Calculated properties

r2SCAN+rVV10 shifted to the HSE06 gap gives C13H16O4S2 (P2_1) a long-wavelength limit of the optical refractive index n_∞ of 1.70, an electronic dielectric constant of 2.89, a refractive index at 589 nm of 1.73, a Δn (long-wavelength limit) of 0.159, a birefringence at 589 nm of 0.179 and an Abbe value of 33.